First-principles data

We ran derived from AMSET without the carriers' screening of phonons (r²SCAN's bands fitted to HSE06's, with spin-orbit coupling), and from the phonons' Boltzmann equation (r²SCAN+rVV10) on ZrSe2 (space group P-3m1) (temperature: 300) and found that its peak figure of merit with electrons at 600 K for the lattice scaled from 300 K is 0.24.